We ran the study of adsorption in HSE06 (starting from r2SCAN+rVV10's structures) on the (112) facet of HgCd₂ZnTe₄ in P-4m2 and found that its adsorption energy of O by HSE06 is 1.61 eV, its adsorption energy of S by HSE06 is -0.24 eV and its adsorption energy of O less that of S by HSE06 is 1.85 eV.